First-principles data

According to RPBE, bcc elemental iron (Im-3m, cubic) has a cell volume V (2 atoms) of 23.41 Å³. At the r2SCAN+rVV10 level, Zr8Si9Te8 (P-4m2, tetragonal) shows a cell volume V of 586.0 Å³ and a number of atoms in the cell of 25. According to DFT-r2SCAN, ordered SrS0.8Se0.2 (C2/m, monoclinic) has a cell volume V of 565.9 Å³, a number of atoms in the cell of 20 and a volume per atom of 28.30 Å³. According to DFT-r2SCAN, CrCs2S2 (P-1, triclinic) has a cell volume V (Z = 4) of 649.6 Å³. According to DFT-HSE06, Cs2K2Tc2O11P2 (R-3m, rhombohedral) has a cell volume V (hexagonal axes) of 959.3 Å³, a number of atoms in the cell of 57 and a volume per atom of 16.83 Å³. At the DFT-r2SCAN level, AuNaSe2 (P2_1/c, monoclinic) shows a cell volume V (Z = 4) of 387.2 Å³. According to DFT-r2SCAN, Al5Co6Ta (Cmmm, orthorhombic) (remark: doubtful) has a cell volume V of 286.3 Å³ and a number of formula units Z of 2. At the DFT-r2SCAN level, CuBaGe3 (I4mm, tetragonal) shows a cell volume V of 211.9 Å³ and a number of formula units Z of 2. According to DFT-PBEsol, HfSc2ZnO6 (R-3, rhombohedral) has a cell volume V (hexagonal axes, 30 atoms) of 361.2 Å³ and a volume per atom of 12.04 Å³. According to DFT-PBEsol, NiHfGe (F-43m, cubic) has a cell volume V of 193.4 Å³, a number of atoms in the cell of 12 and a volume per atom of 16.12 Å³. At the r2SCAN+rVV10 level, Au4CsSb2 (Cmmm, orthorhombic) shows a cell volume V of 374.6 Å³, a number of formula units Z of 2 and a volume per atom of 26.76 Å³. According to DFT-PBEsol, dicalcium germanide (Ca2Ge) (P6_3/mmc, hexagonal) has a cell volume V (6 atoms) of 153.8 Å³. According to DFT-r2SCAN, Mo3N2 (R-3c, rhombohedral) has a cell volume V (hexagonal axes, Z = 6) of 339.9 Å³. At the DFT-r2SCAN level, Nb2TaLiO8 (Cm, monoclinic) shows a cell volume V (Z = 2) of 319.8 Å³. According to r2SCAN+rVV10, Tl2Pd3Se4 (Fmmm) has a cell volume V (Z = 4) of 855.0 Å³. According to DFT-r2SCAN, PdMg2PrSb (I4/mmm, tetragonal) has a cell volume V (20 atoms) of 455.8 Å³. At the DFT-PBE level, ordered Cd0.5Zn0.5Te (P3m1, trigonal) shows a cell volume V (16 atoms) of 526.5 Å³ and a volume per atom of 32.91 Å³. At the DFT-r2SCAN level, ZrTaC2 (P-6m2, hexagonal) shows a cell volume V (4 atoms) of 49.79 Å³. At the r2SCANh level, defect chalcopyrite CdGa2S4 (I-4) shows a cell volume V of 318.8 Å³ and a number of formula units Z of 2. According to PET-OMat-S (machine-learned potential), GaZn2Sc (P4/mmm, tetragonal) has a cell volume V (Z = 1) of 67.72 Å³. According to DFT-r2SCAN, Cu2Ga4As2Se3S (C2) has a cell volume V of 518.0 Å³ and a number of formula units Z of 2. According to DFT-r2SCAN, Al3Co2 (P-3m1, trigonal) has a cell volume V (5 atoms) of 66.58 Å³. At the r2SCAN+rVV10 level, Fe4O8H3 (P1, triclinic) shows a cell volume V of 132.0 Å³ and a number of formula units Z of 1. At the r2SCAN+D3(BJ)-ATM+SOC level, PtIr3 (Cmmm) shows a cell volume V (Z = 2) of 115.3 Å³ and a volume per atom of 14.42 Å³.